First-principles data

DFT-r2SCAN predicts that TiCuSn in P63/mmc has an ω$_p$ of 2.18 eV, a root-mean-square Fermi velocity of 2.95 ×10⁵ m/s, a ρ$_0$ × λ of 33.5 ×10⁻¹⁶ Ω m², a plasma frequency along the direction where it is lowest of 1.50 eV, an ω$_p$,max of 3.12 eV and a resistivity–mean free path product along the best axis of 17.6 ×10⁻¹⁶ Ω m².
DFT-r2SCAN gives Mg$_2$NiAu$_8$ in #71 an ω$_p$ of 4.79 eV, a root-mean-square Fermi velocity of 6.41 ×10⁵ m/s, a ρ$_0$ × λ of 14.6 ×10⁻¹⁶ Ω m², a plasma frequency along the direction where it is lowest of 4.31 eV, an ω$_p$,max of 5.41 eV and a resistivity–mean free path product along the best axis of 11.8 ×10⁻¹⁶ Ω m².
r2SCAN+rVV10 predicts that Sr$_3$PdSn$_3$Bi$_2$ in #189 has an ω$_p$ of 3.94 eV, a root-mean-square Fermi velocity of 6.15 ×10⁵ m/s, a ρ$_0$ × λ of 21.1 ×10⁻¹⁶ Ω m², a plasma frequency along the direction where it is lowest of 3.58 eV, an ω$_p$,max of 4.11 eV and a resistivity–mean free path product along the best axis of 19.5 ×10⁻¹⁶ Ω m².
DFT-r2SCAN gives NiRhPt in #107 an ω$_p$ of 6.82 eV, a root-mean-square Fermi velocity of 5.02 ×10⁵ m/s, a ρ$_0$ × λ of 6.16 ×10⁻¹⁶ Ω m², a plasma frequency along the direction where it is lowest of 5.70 eV, an ω$_p$,max of 7.32 eV and a resistivity–mean free path product along the best axis of 5.12 ×10⁻¹⁶ Ω m².
DFT-r2SCAN predicts that Zr6NiSb2 in P-62m has an ω$_p$ of 3.09 eV, a root-mean-square Fermi velocity of 3.22 ×10⁵ m/s, a ρ$_0$ × λ of 17.5 ×10⁻¹⁶ Ω m², a plasma frequency along the direction where it is lowest of 1.65 eV, an ω$_p$,max of 4.83 eV and a resistivity–mean free path product along the best axis of 7.37 ×10⁻¹⁶ Ω m².
DFT-r2SCAN gives CaY$_5$ in #38 an ω$_p$ of 1.72 eV, a root-mean-square Fermi velocity of 2.20 ×10⁵ m/s, a ρ$_0$ × λ of 39.0 ×10⁻¹⁶ Ω m², a plasma frequency along the direction where it is lowest of 0.96 eV, an ω$_p$,max of 2.13 eV and a resistivity–mean free path product along the best axis of 26.5 ×10⁻¹⁶ Ω m².
DFT-r2SCAN predicts that Sr3In2Ga4 in C2/m has an ω$_p$ of 3.65 eV, a root-mean-square Fermi velocity of 5.94 ×10⁵ m/s, a ρ$_0$ × λ of 23.5 ×10⁻¹⁶ Ω m², a plasma frequency along the direction where it is lowest of 2.67 eV, an ω$_p$,max of 4.18 eV and a resistivity–mean free path product along the best axis of 17.6 ×10⁻¹⁶ Ω m².
DFT-r2SCAN gives Sc2PdSn in P21/m an ω$_p$ of 1.68 eV, a root-mean-square Fermi velocity of 2.81 ×10⁵ m/s, a ρ$_0$ × λ of 53.5 ×10⁻¹⁶ Ω m², a plasma frequency along the direction where it is lowest of 1.53 eV, an ω$_p$,max of 1.90 eV and a resistivity–mean free path product along the best axis of 45.8 ×10⁻¹⁶ Ω m².